DFT results

[DFT-r2SCAN] CaAl2O4 (P21/c), O 1s core level, reference: IrO2, in space group 136: EB measured from E_VBM = 528.30 eV, core-level shift (CLS) = -1.70 eV, initial-state core-level shift = -4.37 eV, core-level shift due to final-state effects = 2.67 eV
[DFT-HSE06] Sr2CuO3 (distrontium copper trioxide) (Immm), O 1s core electrons: EB measured from E_VBM = 526.69 eV
[DFT-HSE06] La3AlS6 (Cmc2_1), S 2p3/2 core electrons: EB measured from E_VBM = 159.64 eV
[DFT-HSE06] weberite-type La3TaO7, La 3d5/2 core electrons: EB measured from E_VBM = 826.83 eV